Computed values

Cr4CN3 (Cmmm, No. 65); PBEsol (remark: not the ground state); net magnetic moment 6.25 μB/formula unit